DFT results

Formula  Symmetry  Functional  Remark  Result
Sn2PtS4Se2  Cm  rev-vdW-DF2  -  cell volume (18 atoms) 406.0 Å³
Gd4Te7  P-4m2  r²SCAN  -  cell volume (11 atoms) 342.1 Å³
W2SSe3  P3m1  GFN1-xTB (tight binding)  -  cell volume 109.9 Å³; number of atoms in the cell 6; volume per atom 18.32 Å³
ScNbSi2  Pmc21  PET-OMAD-S (machine-learned potential)  -  cell volume (Z = 2) 127.9 Å³
Ba2SnPbO6  P4/mmm  r²SCAN  -  cell volume 149.4 Å³; number of formula units Z 1
MgO (magnesium monoxide)  -  r²SCAN  -  cell volume 74.32 Å³; number of atoms in the cell 8
InGa2Se4  P-42m  LDA  doubtful: it relaxed to a cell whose proportions differ from the given one's by over 8%  cell volume 179.3 Å³; number of formula units Z 1
TiPtAl  P63/mmc  HSE06  -  cell volume (Z = 2) 91.08 Å³